DFT results

## Ta5Si3N (P63/mcm), dilute W solute
r2SCAN results
heat of solution of tungsten on the tantalum sublattice: -0.04 eV
enthalpy of solution of W substituting for Ta at the solubility limit: 0.06 eV
ΔV per W-for-Ta substitution: -2.3 Å^3